According to HSE06 hybrid DFT, Ba6Y2PtRu3O18 [#156] has a calculated band gap of 1.2 eV.
According to HSE06+D3, BeTe [F-43m] has a calculated band gap of 2.5 eV. Measurements on BeTe (F-43m) find a band gap of 2.8 eV (zinc blende, 300 K, indirect, optical reflection).
According to r2SCAN meta-GGA, HfGa2Al [#123] has a calculated band gap of 0.0 eV.
According to r2SCAN meta-GGA, Nd2ONCl [#156] (remark: 4f levels left out) has a calculated band gap of 2.8 eV.
According to r2SCAN meta-GGA, LiNbPt6 [P4/mmm] has a calculated band gap of 0.0 eV.
At the HSE06, corrected for spin-orbit coupling level, KSb [#14] shows a calculated band gap of 1.1 eV. In the lab, it shows a band gap of 0.9 eV.
According to r2SCAN+rVV10, C6H6BrNO [#14] has a calculated band gap of 3.3 eV.
According to r2SCAN meta-GGA, Mg7SiN6 [#72] has a calculated band gap of 2.2 eV.